- Ir2PdZn4 (I4/mmm), 193Ir Mössbauer parameters: r²SCAN iridium isomer shift referenced to metallic iridium -0.86 mm/s
- Ti2RhIr (Cmcm), 193Ir Mössbauer parameters: r²SCAN iridium isomer shift referenced to metallic iridium 2.06 mm/s
- La4Ir2Ag5 (P2/m), 193Ir Mössbauer parameters: r²SCAN iridium isomer shift referenced to metallic iridium 2.26 mm/s
- La2IrIn8 (P4/mmm), 193Ir Mössbauer parameters: r²SCAN iridium isomer shift referenced to metallic iridium -0.76 mm/s
- Ca2IrCuAl (Imm2), 193Ir Mössbauer parameters: r²SCAN iridium isomer shift referenced to metallic iridium 1.22 mm/s
- SrIr4In8 (I4/mmm), 193Ir Mössbauer parameters: r²SCAN iridium isomer shift referenced to metallic iridium -1.25 mm/s
- V12IrSi3 (Pmmm), 193Ir Mössbauer parameters: r²SCAN iridium isomer shift referenced to metallic iridium 2.65 mm/s
- V2Ru5Ir (Amm2), 193Ir Mössbauer parameters: r²SCAN iridium isomer shift referenced to metallic iridium 1.37 mm/s